First-principles data

[r²SCAN+rVV10] NaAl3(N3)N3 [Pmn21, no. 31]: formation energy = -0.94 eV per atom